Computed values

At the r²SCAN+rVV10 level, Zn4InP5 [Pca21] shows a magnetic moment of 0.00 μB/formula unit.

At the r²SCAN level, Ba1 Ga3 Sn1 [I4mm, tetragonal] shows a magnetic moment of 0.00 μB/formula unit.

At the r²SCAN level, Ce1 Ge1 Mn1 [P4/nmm, tetragonal] shows a magnetic moment of 0.00 μB/formula unit.

At the r²SCAN level, Cs1 Ir1 O3 [P63/mmc, hexagonal] shows a magnetic moment of 0.00 μB/formula unit.

According to r²SCAN, Co1 Fe6 Ru1 [R-3m, rhombohedral] has a magnetic moment of 19.07 μB/formula unit.

At the PBEsol level, NaTiNI [R3m] (remark: another spin order may be lower) shows a magnetic moment of 0.87 μB/formula unit.

At the r²SCAN+rVV10 level, Ge8 S3 Tl4 [R-3m, rhombohedral] shows a magnetic moment of 0.00 μB/formula unit.

According to rev-vdW-DF2, rocksalt UN has a magnetic moment of 1.3 μB/formula unit.

According to r²SCAN, Li1 Mn3 Na1 O7 [Fmmm, orthorhombic] (remark: another spin order may be lower) has a magnetic moment of 9.0 μB/formula unit.

According to SCAN+rVV10, Ga1 O6 Ru1 Sr2 [Fm-3m, cubic] (remark: not the ground state) has a magnetic moment of 3.0 μB/formula unit.

According to r²SCAN, BaSrCaWO6 [F-43m] has a magnetic moment of 0.00 μB/formula unit.

According to r²SCAN, Ti3Nb13 [Pm-3m] has a magnetic moment of 3.57 μB/formula unit.

According to r²SCAN, Ga1 O6 Sb3 [P-1, triclinic] has a magnetic moment of 0.00 μB/formula unit.

According to HSE06, C7 P1 S8 Y16 [P-1, triclinic] has a magnetic moment of 0.00 μB/formula unit.

At the r²SCAN+rVV10 level, MnSn4O4(PO4)5 [P1] shows a magnetic moment of 0.00 μB/formula unit.

At the r²SCAN level, Li3Ta4S8 [P-3m1] shows a magnetic moment of 0.00 μB/formula unit.